Simulation summary

| crystal | symmetry | functional | result |
|---|---|---|---|
| FrCoAlF6 | Imma | HSE06 hybrid DFT | sizes of the largest moments within atomic spheres (Co) 2.65 μB |
| K₃NaRu₂O₈ | C2/c, monoclinic | HSE06 hybrid DFT | sizes of the largest moments within atomic spheres (Ru) 0.82 μB; sizes of the largest moments within atomic spheres (O) 0.20 μB |
| Cu₃O₂(AsF₆) | C2/m, monoclinic | HSE06 hybrid DFT | sizes of the largest moments within atomic spheres (Cu) 0.61 μB |
| BaFeH₂P₃O₁₁ | P1, triclinic | HSE06 hybrid DFT | sizes of the largest moments within atomic spheres (Fe) 4.09 μB |
| CrIrI₆ | C2, monoclinic | HSE06 hybrid DFT | sizes of the largest moments within atomic spheres (Cr) 3.16 μB |
| Mn₃B₇O₁₃Cl | F4̄3c, cubic | HSE06 hybrid DFT | sizes of the largest moments within atomic spheres (Mn) 4.22 μB |
| CsK₄Ag₃F₁₂ | Im3̄, cubic | HSE06 hybrid DFT | sizes of the largest moments within atomic spheres (Ag) 0.41 μB |
| BiTiSe₂ | C2/c, monoclinic | HSE06 hybrid DFT | sizes of the largest moments within atomic spheres (Ti) 0.69 μB |
| MgTi₂S₄ | C2/m, monoclinic | HSE06 hybrid DFT | sizes of the largest moments within atomic spheres (Ti) 0.77 μB |
| Ba2ZnTaO6 | Fm-3m | HSE06 hybrid DFT | sizes of the largest moments within atomic spheres (O) 0.16 μB |
| NiClF₂ | R3̄m, rhombohedral | HSE06 hybrid DFT | sizes of the largest moments within atomic spheres (Ni) 1.75 μB; sizes of the largest moments within atomic spheres (Cl) 0.96 μB; sizes of the largest moments within atomic spheres (F) 0.10 μB |
| CoMn₃O₈ | R3̄m, rhombohedral | HSE06 hybrid DFT | sizes of the largest moments within atomic spheres (Mn) 2.69 μB; sizes of the largest moments within atomic spheres (Co) 1.13 μB |
| Pa₂C₂S | C2/c, monoclinic | HSE06 hybrid DFT | sizes of the largest moments within atomic spheres (Pa) 0.38 μB |
| vanadium dioxide (VO₂) | P1̄, triclinic | HSE06 hybrid DFT | sizes of the largest moments within atomic spheres (V) 0.79 μB |
| CoMnWO₆ | P3̄1c, trigonal | HSE06 hybrid DFT | sizes of the largest moments within atomic spheres (Co) 2.66 μB; sizes of the largest moments within atomic spheres (Mn) 2.59 μB |
| Ba₂ZnNbO₆ | Fm3̄m, cubic | HSE06 hybrid DFT | sizes of the largest moments within atomic spheres (O) 0.16 μB |